First-principles data

- manganese disilicide (space group Fm-3m): OFR2 cell volume 165.7 Å³, number of atoms in the cell 12
- Ca2SnN (space group Cmcm): DFT (r2SCAN) volume of the conventional unit cell 346.9 Å³, number of atoms in the cell 16
- Ag2GaAlTe4 (space group I-4): r2SCAN+rVV10 cell volume V 483.0 Å³, number of atoms in the cell 16
- TlNdSe2 (space group R-3m): DFT (r2SCAN) unit cell volume (hexagonal axes) 372.6 Å³, number of atoms in the cell 12
- scandium nitride (space group Fm-3m): DFT (PBEsol) volume of the conventional unit cell 89.07 Å³, number of formula units Z 4
- cadmium gallate (space group Cc): DFT (PBE) volume of the conventional unit cell (28 atoms) 394.7 Å³, volume per atom 14.10 Å³
- TlLaO2 (space group R3m): DFT (r2SCAN) volume of the conventional unit cell (hexagonal axes) 235.6 Å³, number of atoms in the cell 12
- HgPbS2 (space group P-4m2): r2SCAN+rVV10 unit cell volume (Z = 1) 121.0 Å³
- diamond-cubic Ge (space group Fd-3m): AM05 unit cell volume 188.8 Å³, number of atoms in the cell 8, volume per atom 23.60 Å³
- γ-molybdenum monocarbide: DFT (r2SCAN) cell volume 20.68 Å³, number of atoms in the cell 2
- InGaN2 (space group P-4m2): DFT (PBEsol) unit cell volume 53.26 Å³, number of formula units Z 1
- HgCd3O4 (space group I-42m): DFT (r2SCAN) unit cell volume 266.6 Å³, number of formula units Z 2
- ScPd5As (space group P4/mmm): HSE12s+SOC unit-cell volume (Z = 1) 111.3 Å³
- Sc8AlInN10 (space group P-1): MACE-MPA-0 (machine-learned potential) cell volume 226.3 Å³, number of formula units Z 1
- Mg4STe3 (space group Cm): PBEsol+D3(BJ) unit cell volume 467.3 Å³, number of formula units Z 2, volume per atom 29.21 Å³
- LiNbIrAl (space group P-43m): optPBE-vdW unit cell volume 234.9 Å³, number of formula units Z 4
- LiSb3O4Cl2 (space group Amm2): PBE0 unit cell volume (20 atoms) 330.1 Å³
- Sr3Ag2Zn2 (space group C2/m): DFT (r2SCAN) volume of the conventional unit cell (14 atoms) 409.6 Å³
- CuInSn (space group P4/nmm): DFT (PBEsol) conventional cell volume (Z = 2) 125.9 Å³, volume per atom 20.99 Å³
- gallium arsenide: DFT (PBEsol) conventional cell volume 184.2 Å³, number of atoms in the cell 8
- SbOF (space group R-3m): PET-OMat-S (machine-learned potential) volume of the conventional unit cell (hexagonal axes, 18 atoms) 290.2 Å³, volume per atom 16.12 Å³
- AuCu4Mg2Zn2 (space group Imm2): SevenNet-l3i5 (machine-learned potential) cell volume V 260.9 Å³, number of atoms in the cell 18
- ScBrI2 (space group Cm): r2SCAN+D3(BJ) conventional cell volume 342.3 Å³, number of atoms in the cell 8
- Mo2PtCu (space group Pmm2): hybrid DFT (HSE06) conventional cell volume (4 atoms) 57.33 Å³